Calculated properties

At the r2SCAN level, Na2LaSbTe2S2 (space group P2/m, no. 10) shows a unit-cell volume of 234.8 Å³, a number of atoms in the cell of 8 and a volume per atom of 29.35 Å³.
At the r2SCAN level, B-type aluminum metaphosphate shows a unit cell volume (52 atoms) of 732.2 Å³ and a volume per atom of 14.08 Å³.